MgNi6Ge6 in P6/mmm | GGA-PBE | cell volume (13 atoms): 176.7 Å³ | volume per atom: 13.59 Å³
U2NBiTe2 in P-4m2, no. 115 | GGA-PBEsol | unit cell volume (Z = 1): 142.5 Å³ | volume per atom: 23.75 Å³
CoPAs2Cl2 in C2, no. 5 | rev-vdW-DF2 | unit-cell volume (24 atoms): 516.0 Å³
InGaSe2 in P3m1 | r2SCAN+D4 | unit cell volume: 217.1 Å³ | number of formula units Z: 2